Formula & Method & Remark & Electron barrier [eV] & Hole barrier [eV] \\
\hline
C2/m NbSb2(20-1) on R3m InGaZnO4(11-20) & r2SCAN+rVV10 with HSE06 band edges & this method failed a lab check: a barrier's change between two metals on one substrate & 0.26 & 2.72 \\